{"compound": "Ba₂CuWO₆", "space_group": "I4/mmm, no. 139", "method": "r²SCAN", "distance to the next valence band of its spin [eV]": 0.25}
{"compound": "NaCu4O(PO4)2Cl", "space_group": "P21/c", "method": "r²SCAN", "distance to the next valence band of its spin [eV]": 0.01}
{"compound": "MgFeGaO₄", "space_group": "Imma, no. 74", "method": "r2SCAN+U", "distance to the next valence band of its spin [eV]": 0.25}
{"compound": "Rb₃UNp₃Se₈", "space_group": "R3̄m, no. 166", "method": "r2SCAN+rVV10", "distance to the next valence band of its spin [eV]": 0.10}
{"compound": "2H-VSe2", "space_group": "P63/mmc", "method": "r2SCAN+rVV10", "distance to the next valence band of its spin [eV]": 0.39}
{"compound": "PbNi(SeO₃)₂", "space_group": "Pnma, no. 62", "method": "r2SCAN+U", "distance to the next valence band of its spin [eV]": 0.00}
{"compound": "RbKF₃", "space_group": "Imma, no. 74", "method": "r²SCAN", "distance to the next valence band of its spin [eV]": 0.12, "distance to the valence top of the other spin [eV]": 0.00}
{"compound": "Cu₄O(PO₄)₂", "space_group": "P1̄, no. 2", "method": "r²SCAN", "distance to the next valence band of its spin [eV]": 0.00}
{"compound": "LiTlFe₂Cl₈", "space_group": "C2/m, no. 12", "method": "r2SCAN+U+rVV10", "distance to the next valence band of its spin [eV]": 0.01}
{"compound": "HgMnSe₂", "space_group": "P3m1, no. 156", "method": "r2SCAN+rVV10", "distance to the next valence band of its spin [eV]": 0.00}
{"compound": "CaGdCuSe₂S", "space_group": "Cmcm, no. 63", "method": "r²SCAN", "distance to the next valence band of its spin [eV]": 0.00}
{"compound": "Ba₂GdFeO₆", "space_group": "Fm3̄m, no. 225", "method": "r2SCAN+U", "distance to the next valence band of its spin [eV]": 0.00}
{"compound": "β-RbMnCl₃·2H₂O", "method": "r2SCAN+U", "distance to the next valence band of its spin [eV]": 0.12}
{"compound": "Mg₁₄NiMnO₁₆", "space_group": "P4/mmm, no. 123", "method": "r2SCAN+U", "distance to the next valence band of its spin [eV]": 0.14}
{"compound": "CaFeV(P₂O₇)₂", "space_group": "P1, no. 1", "method": "r2SCAN+U", "distance to the next valence band of its spin [eV]": 1.92, "distance to the valence top of the other spin [eV]": 0.80}
{"compound": "Co(OH)F", "space_group": "R3m, no. 160", "method": "r2SCAN+U+rVV10", "distance to the next valence band of its spin [eV]": 0.00}
{"compound": "MnGa₂SeS₃", "space_group": "P1, no. 1", "method": "r²SCAN", "distance to the next valence band of its spin [eV]": 0.11}
{"compound": "SrCaCoF7", "space_group": "Pnma", "method": "r2SCAN+U", "distance to the next valence band of its spin [eV]": 0.00}
{"compound": "YMnO₄", "space_group": "I4₁/amd, no. 141", "method": "r2SCAN+U", "distance to the next valence band of its spin [eV]": 0.33}
{"compound": "YNi(SO₄)(OH)₃", "space_group": "Pnma, no. 62", "method": "r2SCAN+U", "distance to the next valence band of its spin [eV]": 0.00}
{"compound": "C₈H₂₄F₆N₂Tc", "space_group": "R3̄, no. 148", "method": "r2SCAN+rVV10", "distance to the next valence band of its spin [eV]": 0.00, "distance to the valence top of the other spin [eV]": 2.74}
{"compound": "LuFeTeO₆", "space_group": "P3̄1c, no. 163", "method": "r2SCAN+U", "distance to the next valence band of its spin [eV]": 0.00}
{"compound": "K2WCl6", "space_group": "C2/m", "method": "r2SCAN+U+rVV10", "distance to the next valence band of its spin [eV]": 0.13}
{"compound": "Ca₃Fe₂Ge₃O₁₂", "space_group": "Ia3̄d, no. 230", "method": "r2SCAN+U", "distance to the next valence band of its spin [eV]": 0.00}